SrAgF₄ (space group C2/m, no. 12), absolute temperature 300 K by r2SCAN -> cubic force at classical thermal amplitudes (% of harmonic) 25, four-phonon percentage of the total scattering rate of heat-carrying phonons 16, Wigner coherence term as a percentage of total κL 8
CaF₂ (space group Fm-3m, no. 225), (311) surface plane, slab thickness = 9.8 Å by HSEsol (remark: doubtful: it includes the strain energy of another functional's geometry) -> surface energy 0.97 J/m² [experiment: CaF2 (Fm-3m): surface energy = 0.45 J/m² (298 K)]